Fe$_4$RhIr$_3$ (Pmmm) / DFT-r2SCAN (remark: metallic, and in good metals electrons carry most of the heat) / Pugh ratio (K/G): 2.61 / longitudinal sound velocity v$_L$: 5.15 km/s / transverse speed of sound: 2.59 km/s / Debye-averaged speed of sound: 2.91 km/s / θ$_D$: 365 K / κ$_{ph}$,min: 1.0 W m-1 K-1
NaGa$_3$N$_3$H (P3m1), temperature: 300 / DFT-HSE06 / largest principal value of the lattice thermal conductivity tensor at room temperature (HSE06, phonon BTE): 44.58 W m-1 K-1 / orientation-averaged phonon thermal conductivity at room temperature excluding phonon-isotope scattering (BTE with the HSE06 hybrid functional): 33.39 W m-1 K-1 / HSE06-BTE ratio of four-phonon to total scattering for heat-conducting modes at room temperature: 10.2 % / phonon mean-free-path at a normalised accumulated thermal conductivity of 0.5 at room temperature (Peierls–Boltzmann equation, HSE06): 57.0 nm / κ$_{ph}$(300 K) along a from HSE06 Boltzmann transport calculations: 44.58 W m-1 K-1 / lattice contribution to the thermal conductivity along b at room temperature (Boltzmann transport, HSE06 hybrid functional): 44.58 W m-1 K-1
Na2LiAg2AuC6 (C2) / vdW-DF2 / average volume per atom: 20.6 Å³ per atom
LaZr$_5$ (P$\bar{6}$m2) / DFT-r2SCAN / L*: 84 / color coordinate a*: 0.00 / b*: 2 / chroma C*: 2
Sr(OH)Cl (strontium hydroxide chloride) (P6$_3$mc) / DFT-r2SCAN / static ε$_r$: 6.3
VO(PO$_4$) (vanadium oxyphosphate) (P4/n), N at the O position (N$_{\mathrm{O}}$), Wyckoff 2c, x = 0.25, y = 0.25, z = 0.75 / DFT-HSE06 (remark: further charges may be stable) / charge-state transition level (-1/+3) referenced to the VBM: 1.24 eV / charge-state transition level (-1/+3) under the CBM: 1.86 eV
NaVF$_4$ (P2$_1$/c) / DFT-HSE06 / heat of formation: -3.26 eV atom⁻¹
LiBa$_3$Pu$_2$O$_9$ (Cm) / r2SCAN shifted to the HSE06 gap / computed blueshift of the absorption onset from the bandgap: 0.26 eV / direct optical absorption onset E$_{onset}$ at 10 μm⁻¹: 4.34 eV / α$_{direct}$ at λ = 589 nm: 0.00 per μm / theoretical maximum power conversion efficiency of a 0.5 μm thick solar cell from direct absorption: 5.7 %
BaV2O5(SeO3) (Pnma) / vdW-DF3-opt2 / heat of formation: -2.31 eV atom⁻¹
non-crystalline Si$_3$N$_4$, As at the N position (AsN), site-to-site average / DFT-HSE06 (remark: this method missed its lab check in oxides; a learned potential made the glass; only 2 of 6 sites gave a value) / vertical (Franck–Condon) -1 → 0 transition level above the VBM: 1.85 eV / energy separation from the vertical -1 → 0 level up to the conduction band edge: 2.35 eV
film of D0a TaNi$_3$ (010) on hexagonal VB$_2$ (10$\bar{1}$1) / r2SCAN+rVV10 / ideal work of separation: 4.29 J/m2 / shortest interatomic distance across the interface: 1.93 Å / contact potential difference: 0.0285 eV
VPS$_4$ (C2/m) / DFT-HSE06 / computed min. direct gap: 1.94 eV
Cs2TaNiSe4 (C2/c) / r2SCAN+rVV10 / average Bader charge of Cs: 0.81 e / average Bader charge of Ni: 0.38 e / average Bader charge of Ta: 1.72 e / average Bader charge of Se: -0.93 e
film of trigonal CaMg$_2$Bi$_2$ (0001) on tetragonal AlGaAs$_2$ (001) [zincblende (100)] / r2SCAN+rVV10 / ideal work of separation: 1.02 J/m2 / shortest interatomic distance across the interface: 2.54 Å / interface dipole barrier: -1.19 eV
Fe$_{16}$Ag$_2$Ga$_5$Te$_4$ (P4/mmm) / DFT-r2SCAN / computed band-gap energy: 0.00 eV
YCo$_3$Ga$_2$ (P6/mmm) / DFT-r2SCAN / interband part of Im ε(ω) at a photon energy of 0.5 eV: 92 / interband part of Im ε(ω) at a photon energy of 0.75 eV: 52 / interband part of Im ε(ω) at a photon energy of 1 eV: 41 / interband part of Im ε(ω) at a photon energy of 1.25 eV: 30 / interband part of Im ε(ω) at a photon energy of 1.5 eV: 28 / interband part of Im ε(ω) at a photon energy of 2 eV: 20